Computed values

FeMnSi$_{2}$ [Fm-3m] by DFT-r2SCAN → elastic modulus c$_{11}$ 441 GPa, elastic modulus c$_{12}$ 172 GPa, elastic modulus c$_{44}$ 135 GPa
RhRu$_{5}$Ta$_{6}$ [C2/m] by DFT-r2SCAN → elastic modulus c$_{44}$ 85.5 GPa, elastic modulus c$_{55}$ 94.1 GPa, elastic modulus c$_{66}$ 115 GPa, elastic modulus c$_{15}$ -17.8 GPa, elastic modulus c$_{25}$ 23.6 GPa, elastic modulus c$_{35}$ -7.2 GPa
Y2InGe2 [P4/mbm] by DFT-r2SCAN → elastic modulus c$_{11}$ 105 GPa, elastic modulus c$_{12}$ 55.3 GPa, elastic modulus c$_{13}$ 53.4 GPa, elastic modulus c$_{33}$ 140 GPa, elastic modulus c$_{44}$ 51.5 GPa, elastic modulus c$_{66}$ 23.3 GPa
Ga$_{3}$AgCa$_{3}$ [C2/m] by DFT-r2SCAN → elastic modulus c$_{44}$ 30.3 GPa, elastic modulus c$_{55}$ 18.2 GPa, elastic modulus c$_{66}$ 27.4 GPa, elastic modulus c$_{15}$ -5.3 GPa, elastic modulus c$_{25}$ 3.8 GPa, elastic modulus c$_{35}$ 3.6 GPa
Bi2Te3-type In2Te3 [R-3m] by r2SCAN+rVV10 → elastic modulus c$_{11}$ 80.3 GPa, elastic modulus c$_{12}$ 30.5 GPa, elastic modulus c$_{13}$ 20.8 GPa, elastic modulus c$_{33}$ 36.2 GPa, elastic modulus c$_{44}$ 11.8 GPa, elastic modulus c$_{14}$ -2.2 GPa
Sc$_{2}$CuAgO$_{4}$ [P-6m2] by DFT-r2SCAN → elastic modulus c$_{11}$ 220 GPa, elastic modulus c$_{12}$ 70.7 GPa, elastic modulus c$_{13}$ 93.8 GPa, elastic modulus c$_{33}$ 373 GPa, elastic modulus c$_{44}$ 14.3 GPa
C$_{7}$H$_{7}$NO$_{5}$U [P-1] by r2SCAN+rVV10 → elastic modulus c$_{44}$ 7.0 GPa, elastic modulus c$_{55}$ 12.4 GPa, elastic modulus c$_{66}$ 16.2 GPa, elastic modulus c$_{14}$ -3.6 GPa, elastic modulus c$_{15}$ -3.1 GPa, elastic modulus c$_{16}$ -8.8 GPa
RhZnCa$_{2}$O$_{6}$ [P2$_{1}$/c] by DFT-r2SCAN → elastic modulus c$_{44}$ 84.8 GPa, elastic modulus c$_{55}$ 66.5 GPa, elastic modulus c$_{66}$ 50.0 GPa, elastic modulus c$_{15}$ 4.4 GPa, elastic modulus c$_{25}$ -1.6 GPa, elastic modulus c$_{35}$ 4.8 GPa